{"compound": "BaAg", "space_group": "Cmcm, orthorhombic", "method": "r²SCAN+rVV10", "unit-cell volume (Z = 4) [Å³]": 283.4}
{"compound": "TaIrAl", "space_group": "Imma, orthorhombic", "method": "PET-OMat-S (machine-learned potential)", "cell volume V (Z = 4) [Å³]": 186.1}
{"compound": "TiTaAlC", "space_group": "P63mc", "method": "HSE", "unit-cell volume (8 atoms) [Å³]": 111.3}
{"compound": "Li2CdSiSe2Te2", "space_group": "Fmm2", "method": "HSE", "unit cell volume (Z = 4) [Å³]": 865.8}
{"compound": "HfTiTe4", "space_group": "Imma, orthorhombic", "method": "PET-OMAD-S (machine-learned potential)", "conventional cell volume [Å³]": 664.1, "number of formula units Z": 4}
{"compound": "α-silver gallium oxide", "method": "GGA-PBEsol", "volume of the unit cell (hexagonal axes, Z = 3) [Å³]": 143.2}
{"compound": "Au2ZnAl6", "space_group": "Immm, orthorhombic", "method": "r²SCAN", "unit cell volume [Å³]": 319.9, "number of atoms in the cell": 18, "volume per atom [Å³]": 17.77}
{"compound": "K7Nb4Se12", "space_group": "P-62m, hexagonal", "method": "r²SCAN+rVV10", "conventional cell volume (23 atoms) [Å³]": 662.6, "volume per atom [Å³]": 28.81}
{"compound": "Hf3WO8", "space_group": "P-4m2, tetragonal", "method": "PET-OMat-S (machine-learned potential)", "unit-cell volume (Z = 1) [Å³]": 132.1}
{"compound": "Ir2Pb3", "space_group": "R-3c, rhombohedral", "method": "r²SCAN", "cell volume V (hexagonal axes) [Å³]": 723.0, "number of atoms in the cell": 30, "volume per atom [Å³]": 24.10}
{"compound": "CdNi3O4", "space_group": "Pm-3m, cubic", "method": "revPBE", "conventional cell volume (8 atoms) [Å³]": 86.46, "volume per atom [Å³]": 10.81}
{"compound": "YHfGe2N5", "space_group": "Pmc21, orthorhombic", "method": "r²SCAN", "cell volume V [Å³]": 232.4, "number of atoms in the cell": 18}
{"compound": "Pb2S3", "space_group": "C2/c, monoclinic", "method": "PET-OMAD-S (machine-learned potential)", "unit cell volume [Å³]": 491.6, "number of formula units Z": 4}
{"compound": "chlorine", "space_group": "I4/mmm, tetragonal", "method": "optB88-vdW", "unit-cell volume [Å³]": 45.68, "number of atoms in the cell": 2, "volume per atom [Å³]": 22.84}
{"compound": "Li2Sn5", "space_group": "P4/mbm, tetragonal", "method": "GGA-PBEsol", "cell volume V (Z = 2) [Å³]": 321.5}
{"compound": "CaAg2SiO4", "space_group": "P213", "method": "HSE", "unit cell volume (32 atoms) [Å³]": 441.6}